Simulation summary

NaBaAlF6 (Pna21) | r2SCAN | average Na Bader charge 0.91 e | average Ba Bader charge 1.76 e | average Al Bader charge 2.63 e | average F Bader charge -0.88 e
NbPdSi (#62) | r2SCAN | average Nb Bader charge 1.14 e | average Pd Bader charge -0.93 e | average Si Bader charge -0.21 e
CsCrUO$_{6}$(OH)·H$_{2}$O (#14) | r2SCAN | average Cs Bader charge 0.93 e | average Cr Bader charge 2.21 e | average U Bader charge 3.10 e | average O Bader charge -1.01 e | average H Bader charge 0.61 e
Pt6InGe (P4/mmm) | r2SCAN | average Pt Bader charge -0.33 e | average In Bader charge 1.13 e | average Ge Bader charge 0.83 e